r2SCAN+rVV10 run on NbS2Br2 (space group C2/m) finished: stiffness coefficient c11 = 71.3 GPa, stiffness coefficient c12 = 33.1 GPa, stiffness coefficient c13 = 4.3 GPa, stiffness coefficient c22 = 92.1 GPa, stiffness coefficient c23 = 10.6 GPa, stiffness coefficient c33 = 28.2 GPa
PET-OMAD-S (machine-learned potential) run on B5N3As2 (space group Amm2) finished: highest phonon frequency at q = 0 for the cell used in the calculation = 1407 cm-1
r2SCAN+U run on MoPO4F (space group C2/m) finished: electron effective mass along b = 1.3 m0, electron effective mass along the a axis = 3.8 m0
r2SCAN+rVV10 run on C13H9BCl3N (space group P-1) finished: mh* at 21° from [11−1] = 12 m0, mh* at 15° from [101] = 22 m0, effective mass of holes at 14° to the bc-plane normal = 23 m0
HSE06 run on KAg2PCl6 (space group R3), +3% biaxial strain in the (0001) plane finished: computed min. direct gap = 3.916 eV, strain energy per atom = 1.193 meV atom⁻¹, ⟨σ∥⟩ (tension positive) = 0.231 GPa
HSE06 run on Tl3OBr (space group P63/mmc) finished: computed Eg^dir = 1.84 eV, computed band gap in the presence of spin-orbit coupling = 1.64 eV, computed Eg^dir (with SOC) = 1.64 eV
HSE06 run on AuZnKSe2 (space group Cmme) finished: atomic volume = 28 A^3/atom
PBEsol run on In2Zn2Zr3Hf (space group I4mm) finished: atomic volume = 19 A^3/atom
r2SCAN run on ScBi2O4Cl (space group P4/mmm) finished: Bader partial charge averaged over Bi sites = 1.89 e, Bader partial charge averaged over Sc sites = 2.17 e, Bader partial charge averaged over O sites = -1.29 e, Bader partial charge averaged over Cl sites = -0.78 e
r2SCAN with spin–orbit coupling run on SnO (space group Pbcm), conduction electrons finished: S (300 K, doping 1e+18 cm⁻³) = -500 μV/K, S (300 K, doping 1e+19 cm⁻³) = -305 μV/K, S (300 K, doping 1e+20 cm⁻³) = -138 μV/K, S (300 K, doping 1e+21 cm⁻³) = -43 μV/K
r2SCAN run on In4RhY (space group Cmcm) finished: plasma frequency = 4.40 eV, rms Fermi velocity ⟨v_F²⟩^(1/2) = 6.91 ×10⁵ m/s, resistivity–mean free path product (ρλ) = 18.8 ×10⁻¹⁶ Ω m², ħω_p,min = 3.36 eV, maximum plasma frequency = 5.17 eV, ρλ product along the best axis = 13.6 ×10⁻¹⁶ Ω m²
HSE06 run on Cu6CrO8 (space group Fm-3m) finished: computed band gap = 1.9 eV